DFT results

| formula | symmetry | method | mean net atomic charge of Mg from Bader analysis [e] | mean net atomic charge of Pd from Bader analysis [e] | mean net atomic charge of Au from Bader analysis [e] |
|---|---|---|---|---|---|
| Au<sub>2</sub>Pd<sub>6</sub>Mg | C2/m | r²SCAN | 1.63 | -0.14 | -0.41 |